With r2SCAN+rVV10, we obtain for CsZr2Se4 in P2/m a calculated density of 4.82 g/cm³, an energy of cohesion of 5.00 eV atom⁻¹ and an electronic DOS g(EF) of 0.37 per eV per atom. With r²SCAN, we obtain for rhombohedral Tl₂PbGeI₆ in R3 a calculated density of 5.47 g/cm³, a formation energy ΔEcp relative to the most competing phases of 39 meV/atom and an energy of cohesion of 2.42 eV atom⁻¹. Calculations on hexagonal LiMn₃Fe₃P₄ in P6̄m2 with PBE yield a calculated density of 5.93 g/cm³, a formation energy ΔEcp relative to the most competing phases of 10 meV/atom, an energy of cohesion of 4.41 eV atom⁻¹ and an electronic DOS g(EF) of 0.65 per eV per atom. Calculations on rhombohedral BaRuO₅ in R32 with r2SCAN+rVV10 yield a calculated density of 5.31 g/cm³ and an energy of cohesion of 4.78 eV atom⁻¹. With r2SCAN+D4, we obtain for monoclinic SbCl₅ in C2/c a calculated density of 2.73 g/cm³ and a formation energy ΔEcp relative to the most competing phases of 24 meV/atom. With r²SCAN, we obtain for rhombohedral Ce₂Mn₂Fe₁₅ in R3̄m a calculated density of 7.57 g/cm³, a formation energy ΔEcp relative to the most competing phases of 65 meV/atom, an energy of cohesion of 4.38 eV atom⁻¹ and an electronic DOS g(EF) of 0.73 per eV per atom. With rev-vdW-DF2, we obtain for NbO2I in Ama2 a calculated density of 5.39 g/cm³ and a formation energy ΔEcp relative to the most competing phases of -17 meV/atom. Calculations on triclinic Cr₇Ni₂Sb₈ in P1 with r²SCAN yield a calculated density of 7.08 g/cm³, an energy of cohesion of 3.26 eV atom⁻¹ and an electronic DOS g(EF) of 0.414 per eV per atom. Calculations on tetragonal Th₃O₄NH in I4̄m2 with r²SCAN yield a calculated density of 9.72 g/cm³ and an energy of cohesion of 7.30 eV atom⁻¹. With r2SCAN+rVV10, we obtain for rhombohedral Li₇F in R3̄m a calculated density of 0.83 g/cm³, a formation energy ΔEcp relative to the most competing phases of 36 meV/atom, an energy of cohesion of 2.29 eV atom⁻¹ and an electronic DOS g(EF) of 0.32 per eV per atom. With r2SCAN+rVV10, we obtain for antiperovskite Ce₃AlN a calculated density of 6.60 g/cm³, a formation energy ΔEcp relative to the most competing phases of -11 meV/atom, an energy of cohesion of 5.19 eV atom⁻¹ and an electronic DOS g(EF) of 1.08 per eV per atom. Calculations on trigonal ScMo₃C₄ in P3̄m1 with PBE yield a calculated density of 7.38 g/cm³, a formation energy ΔEcp relative to the most competing phases of 95 meV/atom, an energy of cohesion of 6.96 eV atom⁻¹ and an electronic DOS g(EF) of 0.41 per eV per atom. With r²SCAN, we obtain for trigonal SrAlSi₂ in P3̄m1 a calculated density of 3.09 g/cm³, a formation energy ΔEcp relative to the most competing phases of 14 meV/atom, an energy of cohesion of 4.05 eV atom⁻¹ and an electronic DOS g(EF) of 0.16 per eV per atom. With r²SCAN, we obtain for hexagonal Ho₃Mg₃PdIn₂ in P6̄2m a calculated density of 7.02 g/cm³, a formation energy ΔEcp relative to the most competing phases of 7 meV/atom and an electronic DOS g(EF) of 0.63 per eV per atom. With r²SCAN, we obtain for tetragonal Th₂PaO₆ in I4/mmm a calculated density of 10.17 g/cm³, a formation energy ΔEcp relative to the most competing phases of 13 meV/atom, an energy of cohesion of 7.98 eV atom⁻¹ and an electronic DOS g(EF) of 0.16 per eV per atom. Calculations on rhombohedral (HF)₃(NF₃) in R3̄ with r2SCAN+D4 yield a calculated density of 1.86 g/cm³ and a formation energy ΔEcp relative to the most competing phases of 16 meV/atom. Calculations on α-FeSO₄ with r2SCAN+U yield a calculated density of 3.62 g/cm³. As measured, it has a density of 3.65 g/cm³ (α, CrVO4 type, powder, X-ray density). Calculations on matlockite-type SrIF with rev-vdW-DF2 yield a calculated density of 4.87 g/cm³ and a formation energy ΔEcp relative to the most competing phases of -52 meV/atom. With r²SCAN, we obtain for cubic FeCuAl₂ in Fm3̄m (no spin) a calculated density of 5.95 g/cm³, an energy of cohesion of 4.05 eV atom⁻¹ and an electronic DOS g(EF) of 0.626 per eV per atom. With r²SCAN, we obtain for tetragonal Tl₂HgSnS₄ in I4̄2m a calculated density of 6.74 g/cm³, a formation energy ΔEcp relative to the most competing phases of 10 meV/atom and an energy of cohesion of 2.89 eV atom⁻¹. Experimentally, it has a density of 6.876 g/cm³ (tetragonal, calculated from X-ray cell). With r2SCAN+rVV10, we obtain for hexagonal BaPb₂Cl₆ in P6̄2m a calculated density of 5.32 g/cm³, a formation energy ΔEcp relative to the most competing phases of 33 meV/atom and an energy of cohesion of 3.76 eV atom⁻¹. Calculations on tetragonal EuSO₄ in I4₁/a with r²SCAN yield a calculated density of 5.40 g/cm³, a formation energy ΔEcp relative to the most competing phases of 27 meV/atom and an energy of cohesion of 5.08 eV atom⁻¹. When EuSO4 (BaSO4 type, Pnma) is measured, the density is 5.409 g/cm³ (X-ray diffraction). Calculations on trigonal Sn₂Sb₂Te₅ in P3̄m1 with r2SCAN+rVV10 yield a calculated density of 6.39 g/cm³ and an energy of cohesion of 2.98 eV atom⁻¹. Calculations on orthorhombic KH₂BrCl₂ in Imm2 with r2SCAN+rVV10 yield a calculated density of 2.23 g/cm³, a formation energy ΔEcp relative to the most competing phases of 11 meV/atom and an energy of cohesion of 2.70 eV atom⁻¹.